Task: estimate the r2SCAN+rVV10 result for C14H19NO3 in P21.
Answer: energy above hull 141 meV/atom, cohesive energy 4.72 eV/atom and density 1.31 g/cm³

Q: What does r²SCAN give for Ir6MnMo in P4/mmm?
A: The interband ε2 (3 eV) is 29 and the interband ε2 (5 eV) is 8.6.